Calculations on Dy₂Tl₅In [Amm2] with DFT-r2SCAN yield a volume of the unit cell (Z = 2) of 418.2 Å³.

With DFT-r2SCAN, we obtain for TiCoGe [P-62m] a volume of the unit cell (Z = 3) of 122.9 Å³.

With DFT-r2SCAN, we obtain for TlBiSe2 [R-3m] a volume of the unit cell (hexagonal axes) of 362.2 Å³ and a number of formula units Z of 3.

With DFT-r2SCAN, we obtain for TiTaSi₂ [Pm] a volume of the unit cell (Z = 4) of 241.6 Å³.

Calculations on Ti₄NiPt [P4/mmm] with HSE12s yield a volume of the unit cell (Z = 1) of 90.43 Å³.

With PET-OMat (a learned potential that was trained on PBE), at its own relaxed structure and not DFT's, we obtain for Na2Ti3O7 [P21/m] a volume of the unit cell of 299.5 Å³ and a number of atoms in the cell of 24.

With DFT-PBEsol, we obtain for Mg₃CdHg₄O₈ [Pm] a volume of the unit cell of 237.5 Å³ and a number of formula units Z of 1.

Calculations on Co₃RuN₄ [P4̄3m] with DFT-r2SCAN yield a volume of the unit cell of 81.12 Å³, a number of formula units Z of 1 and a volume per atom of 10.14 Å³.

With DFT-PBEsol, we obtain for KAuSe [Pnma] a volume of the unit cell of 388.3 Å³, a number of formula units Z of 4 and a volume per atom of 32.36 Å³.

With MACE-MPA-0 (machine-learned potential), we obtain for In4PBi3 [Amm2] a volume of the unit cell of 463.6 Å³ and a number of formula units Z of 2.

Calculations on Cs3LaBr6 [Fm-3m] with DFT-r2SCAN yield a volume of the unit cell (Z = 4) of 2013 Å³.

Calculations on CaP [Fm-3m] with DFT-PBEsol yield a volume of the unit cell (8 atoms) of 191.5 Å³.

Calculations on Cd₂BeTe₃ [Imm2] with DFT-r2SCAN yield a volume of the unit cell (Z = 2) of 366.2 Å³ and a volume per atom of 30.52 Å³.

Calculations on Y2Ni2Ga [Immm] with DFT-r2SCAN yield a volume of the unit cell (10 atoms) of 183.5 Å³.

Calculations on WMo2 [Fmmm] with DFT-r2SCAN yield a volume of the unit cell of 189.6 Å³ and a number of formula units Z of 4.

With DFT-r2SCAN, we obtain for CaSn2O4 [Imma] a volume of the unit cell of 430.6 Å³ and a number of formula units Z of 4.

Calculations on Mg₂RuInGa₂ [C2/m] with OFR2 yield a volume of the unit cell of 211.9 Å³ and a number of atoms in the cell of 12.

Calculations on CdCr₂VO₆ [R3] with DFT-r2SCAN yield a volume of the unit cell (hexagonal axes) of 312.5 Å³, a number of formula units Z of 3 and a volume per atom of 10.42 Å³.

Calculations on NbMoC₂ [P6̄2m] with DFT-r2SCAN yield a volume of the unit cell of 131.3 Å³ and a number of atoms in the cell of 12.

Calculations on In4Al2P3Sb3 [Cm] with DFT (LDA) yield a volume of the unit cell (24 atoms) of 659.1 Å³ and a volume per atom of 27.46 Å³.

With PET-OMat-S (machine-learned potential), we obtain for NbSi₃C₂Ge₂ [Amm2] (remark: doubtful: it relaxed to a cell whose proportions differ from the given one's by over 8%) a volume of the unit cell (Z = 2) of 255.6 Å³.

With DFT-r2SCAN, we obtain for Zr2Mn2C3 [C2/m] a volume of the unit cell (14 atoms) of 168.3 Å³.

Calculations on Na3LaO3 [R-3] with r2SCAN+rVV10 yield a volume of the unit cell (hexagonal axes, 42 atoms) of 648.9 Å³.

With PBE+D3(BJ), we obtain for Bi2Sb2S3TeSe2 [Cm] a volume of the unit cell of 525.1 Å³ and a number of formula units Z of 2.

Calculations on Mg2Zn5O7 [Imm2] with DFT-PBEsol yield a volume of the unit cell of 331.6 Å³ and a number of atoms in the cell of 28.

With DFT-r2SCAN, we obtain for LaNi₉In₂ [P4/mbm] a volume of the unit cell (24 atoms) of 330.5 Å³ and a volume per atom of 13.77 Å³.

With DFT-r2SCAN, we obtain for Y₃Bi₂S [P3̄m1] a volume of the unit cell (6 atoms) of 167.1 Å³.

Calculations on tetragonal HfO₂ with PET-OMat-S (machine-learned potential) yield a volume of the unit cell of 67.50 Å³, a number of formula units Z of 2 and a volume per atom of 11.25 Å³.

With CHGNet 0.3.0+D3(BJ) (machine-learned potential), we obtain for TiBr₂ [C2/m] a volume of the unit cell of 275.0 Å³ and a number of atoms in the cell of 12.

Calculations on CaMgZn₁₀ [Pmmm] with DFT-r2SCAN yield a volume of the unit cell of 197.6 Å³ and a number of formula units Z of 1.

Calculations on Pd₇CuAu [Cm] with DFT-PBEsol yield a volume of the unit cell of 260.9 Å³, a number of atoms in the cell of 18 and a volume per atom of 14.50 Å³.

Calculations on TiMn₂Ga [Fm3̄m] with r2SCAN-L (remark: doubtful) yield a volume of the unit cell (16 atoms) of 209.0 Å³.